Calculated properties

At the PET-OMat-S (machine-learned potential) level, RhMnAs (P6$_3$mc) shows a unit cell volume of 92.53 Å³, a number of atoms in the cell of 6 and a volume per atom of 15.42 Å³. At the r²SCAN level, Ba3SrTa2O9 (P63/mmc) shows a unit cell volume of 498.3 Å³, a number of formula units Z of 2 and a volume per atom of 16.61 Å³. According to r²SCAN, AgAlSe2 (P3m1) has a cell volume (Z = 1) of 85.61 Å³. At the GFN1-xTB (tight binding) level, W$_2$SSe$_3$ (P3m1) shows a conventional cell volume of 109.9 Å³ and a number of atoms in the cell of 6. At the GGA-PBE level, Ba2Mg2Sb2Se (R-3m) shows a cell volume (hexagonal axes, 21 atoms) of 714.4 Å³ and a volume per atom of 34.02 Å³. At the HSE level, ZrLi$_2$KCsTe$_4$ (P2) shows a unit cell volume (9 atoms) of 336.7 Å³ and a volume per atom of 37.41 Å³. At the r²SCAN level, MgTlBr$_3$ (Cmcm) shows a unit cell volume (Z = 4) of 576.4 Å³. At the r²SCAN level, YAgSe$_2$O$_8$ (R-3) shows a conventional cell volume (hexagonal axes, Z = 3) of 502.6 Å³ and a volume per atom of 13.96 Å³. According to LDA, Hg$_3$CdRh$_2$ (Cmmm) has a unit cell volume of 205.9 Å³ and a number of formula units Z of 2. According to GGA-PBE, Al$_3$ScLa$_2$O$_9$ (Cmmm) has a conventional cell volume of 320.6 Å³, a number of formula units Z of 2 and a volume per atom of 10.69 Å³. At the MACE-MPA-0 (machine-learned potential) level, BiSn$_2$Sb$_3$Te$_8$ (Pm) shows a unit cell volume of 456.1 Å³, a number of formula units Z of 1 and a volume per atom of 32.58 Å³. According to HSE, MgCa$_2$O$_3$ (P-3m1) has a unit cell volume of 73.50 Å³ and a number of formula units Z of 1.